DFT-HSE06 predicts that V7Ge (Pm-3) has a volume of the unit cell of 104.9 Å³ and a number of atoms in the cell of 8. DFT-r2SCAN predicts that SrCaO2 (P-3m1) has a unit cell volume of 244.9 Å³ and a number of formula units Z of 4. r²SCAN+rVV10 predicts that CuMg8Hg6MoTe16 (Cm) has a cell volume V of 2120 Å³, a number of atoms in the cell of 64 and a volume per atom of 33.13 Å³. PET-OMat-S (machine-learned potential) predicts that In2Ga2P2AsSb (C2) has a volume of the conventional unit cell of 423.7 Å³ and a number of atoms in the cell of 16. BLYP+D3 predicts that Mg3ZnSO3 (Amm2) has a volume of the unit cell of 188.9 Å³ and a number of atoms in the cell of 16. DFT-PBEsol gives MgSiF6 (Fm-3m) a cell volume of 397.0 Å³ and a number of atoms in the cell of 32. DFT-PBEsol predicts that SiGe (P3m1) has a volume of the unit cell of 128.0 Å³, a number of formula units Z of 3 and a volume per atom of 21.34 Å³. r²SCANh predicts that SnGeNb2(PO4)6 (R3) has a cell volume V (hexagonal axes) of 1369 Å³ and a number of formula units Z of 3. DFT-PBEsol gives TiMoAl2 (Imm2) a volume of the unit cell (8 atoms) of 122.4 Å³. MACE-MPA-0 (machine-learned potential) predicts that BeHg3S2Te2 (R3m) has a cell volume V (hexagonal axes) of 676.7 Å³ and a number of atoms in the cell of 24. DFT-PBEsol predicts that HfGeSi2O8 (I-4) has a unit cell volume (Z = 2) of 222.8 Å³. PET-OMAD-S (machine-learned potential) predicts that In6GaAlP8 (Pm) has a unit cell volume of 385.5 Å³ and a number of formula units Z of 1.